Simulation summary

r2SCAN+rVV10 run on HgZn3Te4 [No. 215] finished: net moment per formula unit = 0.00 μB
DFT-r2SCAN run on TaNi13Pd2Al4 [No. 83] finished: magnetic moment = 2.30 μB per formula unit
DFT-r2SCAN run on RbSrOs2O8 [C2/m] finished: net moment = 1.00 μB per formula unit
r2SCAN+rVV10 run on BaBi2S4 [No. 166] finished: net magnetic moment = 0.00 μB/formula unit
DFT-PBEsol run on ErAs [Fm-3m] (remark: other calculations of this phase find no net moment) finished: total magnetic moment = 2.75 μB/formula unit
DFT-r2SCAN run on LiBH4S4 [No. 7] finished: magnetic moment per formula unit = 0.00 μB
DFT-r2SCAN run on GdBO3 [C2/c] finished: total spin moment = 0.00 μB per formula unit
DFT-r2SCAN run on Ti4CrFe2Ir [R3m] (remark: another spin order may be lower) finished: magnetic moment per formula unit = 0.67 μB